Computed values

Formula  Symmetry  Method  Absorption of a small sphere in water (400 to 700 nm) [μm²/μm³]  Absorption of a small sphere in water (700 to 1350 nm) [μm²/μm³]
hexagonal UPd₂Al₃  P6/mmm  r2SCAN meta-GGA  19  5.0
rhombohedral Sc₄NiRu₂  R3̄m  r2SCAN meta-GGA  16  5.3
hexagonal Y₂RuAl₃  P6₃/mmc  r2SCAN meta-GGA  14  4.6
La6As3TeSe2  C2/m  r2SCAN+rVV10  8.5  21